At the r²SCAN level, Y2Ru2Sn [Immm, No. 71] shows a plasma frequency of 3.35 eV, a √⟨v_F²⟩ of 3.72 ×10⁵ m/s, a λ × ρ_0 of 17.7 ×10⁻¹⁶ Ω m², a lowest free-carrier plasma energy of 3.28 eV, a maximum plasma frequency of 3.46 eV and a ρλ product along the best axis of 16.5 ×10⁻¹⁶ Ω m².